First-principles data

Compound  Space group  Functional  Result
PdAu<sub>2</sub>O<sub>4</sub>  No. 130  r²SCAN  average on-site IFC (Pd) 381 N/m; average on-site IFC (Au) 405 N/m; average on-site IFC (O) 241 N/m
2H delafossite silver indium oxide  -  r²SCAN  average on-site IFC (Ag) 126 N/m; average on-site IFC (In) 267 N/m; average on-site IFC (O) 190 N/m